DFT results

When Zn5BeGa2Al10O24 (C2) is calculated with derived from a search for surface states (r2SCAN) (remark: may differ on a face or cut of like energy), the fraction of the bulk semilocal band gap retained at the surface is 88 %.